Simulation summary

| formula | space group | system | method | surface EA [eV] |
|---|---|---|---|---|
| Sr3Fe2O5(001) surface | Immm | O termination above Sr, from the bulk band edges | r2SCAN+U | 1.46 |
| BaMg2Se3 | Immm | (001) surface, ending in BaSe over Mg, from the bulk band edges | r2SCAN+rVV10 | 2.46 |
| UFe4P12 | Im-3 | (110) surface, ending in half a plane of P over Fe2P2, from the bulk band edges | r²SCAN | 4.63 |
| lacunar spinel GaMo4Se8(111) surface | - | Mo termination above 3 Se, from the bulk band edges | HSE | 2.82 |